{"compound": "MnVO3", "space_group": "I41/amd", "method": "r2SCAN+U", "E_f [eV/atom]": -2.33}
{"compound": "SnGe4Si7", "space_group": "P1", "method": "r2SCAN", "a-axis lattice constant [Å]": 3.961, "b [Å]": 6.871, "lattice constant c [Å]": 10.48}
{"compound": "NaNbS2", "space_group": "P63/mmc", "system": "-0.5% uniaxial strain along [0001]", "method": "PBEsol", "m_e* [m0]": 0.55}
{"compound": "Li2Mg2S3", "space_group": "P63/mmc", "method": "r2SCAN", "average volume per atom [Å³/atom]": 16.5}
{"compound": "YCdInSn", "space_group": "Pmmm", "method": "r2SCAN, for the best-conducting or the mean polarisation", "lowest plasmon energy ħω_p (highest-conductivity or averaged polarization) [eV]": 12.57}
{"compound": "SbOBr", "space_group": "Pnma", "method": "r2SCAN+D4", "net magnetic moment μ [μB/atom]": 0.00}
{"compound": "KAgO", "space_group": "P63/mmc", "method": "r2SCAN", "net magnetic moment μ [μB/atom]": 0.00}
{"compound": "low-temperature monoclinic BiPO4", "method": "r2SCAN", "mass density [g/cm^3]": 6.80, "energy of cohesion [eV/atom]": 4.93, "observed": "BiPO4 (P21/m): density = 6.323 g/cm³"}
{"compound": "fluorite-type CoSi2", "space_group": "Fm-3m", "system": "wavelength: 633, thickness: 10", "method": "PBEsol", "lowest plasma energy ħω_p over all polarisations [eV]": 6.46, "median-to-maximum ratio of the plasma frequencies along the three principal axes": 1, "reflectance at 633 nm [%]": 24, "LSPR quality factor −ε′/ε″ (λ = 633 nm)": 0.00, "L* colour parameter": 62, "CIELAB a*": -2}
{"compound": "HfMoSi4", "space_group": "P4/mmm", "method": "PBEsol", "remark": "without LO-TO splitting", "highest-frequency Γ mode without LO–TO splitting [1/cm]": 375}
{"compound": "Au3SbS3", "space_group": "R3c", "method": "PBEsol", "E_f [eV/atom]": -0.12}
{"compound": "TiGeO4", "space_group": "Cmcm", "method": "r2SCAN", "calculated smallest valence-to-conduction band separation at the same k-point [eV]": 2.11}
{"compound": "BiSe2", "space_group": "C2/m", "method": "r2SCAN+rVV10", "calculated E_g [eV]": 0.51}
{"compound": "Li2CoF6", "space_group": "P42/mnm", "method": "r2SCAN", "net magnetic moment μ [μB/atom]": 0.00}
{"compound": "KMnFeTe3", "space_group": "Cmcm", "method": "r2SCAN", "mass density [g/cm^3]": 4.88, "formation energy with respect to competing phases [meV/atom]": 51, "energy of cohesion [eV/atom]": 3.17, "N(E_F) [per eV per atom]": 0.30}
{"compound": "BaSnI", "space_group": "P-3m1", "method": "r2SCAN+rVV10", "mass density [g/cm^3]": 5.01, "formation energy with respect to competing phases [meV/atom]": 81, "energy of cohesion [eV/atom]": 3.68, "N(E_F) [per eV per atom]": 0.03}